Calculations on intermetallic Pa2Rh3Pd3 (No. 229) with PET-MAD, quasi-harmonic to first order, at constant pressure, on a structure that the potential relaxed and DFT didn't yield a Cp at 300 K (MLIP) of 195.2 J/(mol K).

Calculations on intermetallic Cu2ZnGa (No. 62) with a learned potential, quasi-harmonic to first order, at constant pressure, on a structure that the potential relaxed and DFT didn't yield a Cp at 300 K (MLIP) of 99.6 J/(mol K).

With PET-OMAD, quasi-harmonic to first order, at constant pressure, on a structure that the potential relaxed and DFT didn't, we obtain for intermetallic CaCuZn (No. 189) a Cp at 300 K (MLIP) of 73.5 J/(mol K).

Calculations on LiNi4O5 (I4/m) with PET-OMat, quasi-harmonic to first order, at constant pressure, on a structure that the potential relaxed and DFT didn't yield a Cp at 300 K (MLIP) of 214 J/(mol K).